## rhombohedral PdCoO2(0001)/trigonal Ti2O(10-10) junction, fit 2
r2SCAN+rVV10 results
work of separation: 6.60 J/m²
shortest distance across: 2.08 Å
contact potential: 4.13 eV

## hexagonal Ta3AlC2(0001)/fcc Ag(111) junction
r2SCAN+rVV10 results
work of separation: 3.31 J/m²
shortest distance across: 2.70 Å
contact potential: 0.598 eV

## Ia-3 Dy2O3(110) on F-43m BP(110)
r2SCAN+rVV10 results
work of separation: 1.06 J/m²
shortest distance across: 1.44 Å
interface dipole: -2.41 eV

## cubic ZrRh3(111)/hexagonal ScB2(0001) junction
r2SCAN+rVV10 results
work of separation: 5.70 J/m²
shortest distance across: 2.21 Å
contact potential: -1.13 eV

## cubic La2Hf2O7(110)/monoclinic Cu2GeSe3(010) junction
r2SCAN+rVV10 results
work of separation: 0.840 J/m²
shortest distance across: 1.79 Å
interface dipole: -1.08 eV

## trigonal SiO2(01-11)/hexagonal CdSe(11-20) junction
r2SCAN+rVV10 results
work of separation: 0.17 J/m²
shortest distance across: 2.08 Å
interface dipole: 0.10 eV

## bilayer CrBr3
r2SCAN+rVV10 results
work of separation: 0.206 J/m²
shear stiffness: 10.3 GPa/nm
gap between the layers' outermost nuclei: 3.263 Å

## fcc Pt(111)/CrB-type TaB(001) junction, fit 4
r2SCAN+rVV10 results
work of separation: 5.34 J/m²
shortest distance across: 2.08 Å
contact potential: 2.07 eV

## rhombohedral AgScO2(0001)/benitoite-type BaTiSi3O9(0001) junction
r2SCAN+rVV10 results
work of separation: 1.14 J/m²
shortest distance across: 2.03 Å
interface dipole: -1.47 eV

## trigonal Ge2Sb2Te5(0001)/trigonal CaCd2As2(0001) junction
r2SCAN+rVV10 results
work of separation: 0.50 J/m²
shortest distance across: 2.99 Å
interface dipole: 0.46 eV

## Fm-3m Mg2Ge(111) on I-42d CuAlS2(110)
r2SCAN+rVV10 results
work of separation: 0.779 J/m²
shortest distance across: 2.39 Å
interface dipole: -1.40 eV